Simulation summary

With r2SCAN, we obtain for MgCo<sub>2</sub>In<sub>5</sub> in P4<sub>2</sub>/m an average spin moment per Co atom including induced moments of 0.50 Bohr magnetons.
With r2SCAN, we obtain for Nb<sub>2</sub>FePd in P4/mmm an average spin moment per Fe atom including induced moments of 1.47 Bohr magnetons.
Calculations on Ag<sub>2</sub>FeAlO<sub>4</sub> in P-3m1 with r²SCAN+U yield an average spin moment per Fe atom including induced moments of 5 Bohr magnetons.
Calculations on RbGdHgTe<sub>3</sub> in Cmcm with r²SCAN+rVV10 yield an average spin moment per Gd atom including induced moments of 7 Bohr magnetons.
With r²SCAN+U, we obtain for Li<sub>2</sub>CoGaF<sub>8</sub> in Cmmm an average spin moment per Co atom including induced moments of 4 Bohr magnetons.
With r²SCAN+rVV10, we obtain for osmium tetrachloride (OsCl<sub>4</sub>) in Cmmm an average spin moment per Os atom including induced moments of 2 Bohr magnetons.
With r2SCAN, we obtain for Ag3WBr2Cl6 in C2/m, #12 an average spin moment per W atom including induced moments of 0.99 Bohr magnetons.
With r²SCAN+rVV10, we obtain for Bi<sub>4</sub>VTe<sub>7</sub> in P-3m1 an average spin moment per V atom including induced moments of 3 Bohr magnetons.
Calculations on Li<sub>2</sub>FeCr(PO<sub>4</sub>)<sub>2</sub> in P2<sub>1</sub>/m with r²SCAN+U yield an average spin moment per Fe atom including induced moments of 4 Bohr magnetons and an average spin moment per Cr atom including induced moments of 4 Bohr magnetons.
With r²SCAN+U, we obtain for CoFeTa<sub>4</sub>O<sub>12</sub> in Cmmm an average spin moment per Co atom including induced moments of 3 Bohr magnetons and an average spin moment per Fe atom including induced moments of 4 Bohr magnetons.
Calculations on RbTl3Mn2Cl9 in P-3m1 with r2SCAN yield an average spin moment per Mn atom including induced moments of 4.49 Bohr magnetons.
Calculations on Dy<sub>2</sub>NiMnO<sub>6</sub> double perovskite with r²SCAN+U yield an average spin moment per Ni atom including induced moments of 2 Bohr magnetons and an average spin moment per Mn atom including induced moments of 3 Bohr magnetons.